Simulation summary

We ran optB88-vdW on W2ReS6 (space group Cm) and found that its unit cell volume (18 atoms) is 326.6 Å³ and its volume per atom is 18.14 Å³.
When Sr2OsZnO6 (space group C2/m) is calculated with CHGNet 0.3.0 (machine-learned potential), the cell volume is 256.4 Å³ and the number of atoms in the cell is 20.
When Ba5Pt2Sn (space group I4/mcm) is calculated with r²SCAN, the cell volume (32 atoms) is 1183 Å³ and the volume per atom is 36.98 Å³.
We ran HSE06+D3 on Ga3AlSe2S2 (space group P3m1) and found that its volume of the unit cell is 188.7 Å³, its number of formula units Z is 1 and its volume per atom is 23.59 Å³.
When Cs3TlIn2O6 (space group C2/m) is calculated with GGA-PBEsol, the volume of the unit cell (Z = 2) is 409.8 Å³.
We ran r²SCAN on NbRu (space group P4/mmm) and found that its cell volume is 31.56 Å³, its number of formula units Z is 1 and its volume per atom is 15.78 Å³.
We ran GGA-PBEsol on In4Bi2SbSe (space group I-42m) and found that its cell volume V is 576.2 Å³, its number of formula units Z is 2 and its volume per atom is 36.01 Å³.
We ran GGA-PBEsol on Na2H4InO4F (space group P4/nmm) and found that its volume of the conventional unit cell is 299.5 Å³ and its number of atoms in the cell is 24.
We ran SG4 on TiV2Cr (space group Immm) and found that its unit cell volume is 106.5 Å³ and its number of atoms in the cell is 8.
When boron nitride (BN) (space group Fmm2) is calculated with rVV10, the unit-cell volume is 73.38 Å³, the number of atoms in the cell is 8 and the volume per atom is 9.172 Å³.
When Sb2InSn (space group Cmmm) is calculated with MACE-MPA-0 (machine-learned potential), the volume of the conventional unit cell (Z = 2) is 231.3 Å³.
When Ta4AlC3 MAX phase is calculated with GGA-PBE, the volume of the conventional unit cell is 206.7 Å³ and the number of atoms in the cell is 16.
When Ba4CuAu (space group P2/m) is calculated with PET-MAD-S 1.6 (machine-learned potential), the unit-cell volume is 246.1 Å³ and the number of atoms in the cell is 6.
When AlGaSb2 (space group P-4m2) is calculated with PBE+D3(BJ), the cell volume is 117.0 Å³, the number of atoms in the cell is 4 and the volume per atom is 29.24 Å³.
When Pb4SiGe3 (space group R3m) is calculated with r²SCAN, the unit cell volume (hexagonal axes) is 723.1 Å³ and the number of formula units Z is 3.
When NiTeO4 (space group P2/m) is calculated with r²SCAN+U+rVV10, the cell volume is 71.28 Å³, the number of formula units Z is 1 and the volume per atom is 11.88 Å³.